Formula, Space group, Method, Formation energy [eV per atom]
V5Ga3, I-4m2, r²SCAN, -0.2
Rb3Cr(OH)6, R-3c, r2SCAN+U, -1.5
PbSc2S4, R-3m, rev-vdW-DF2, -1.6
V5MoFe4, P4/mmm, PET-OMat-S (machine-learned potential), -0.1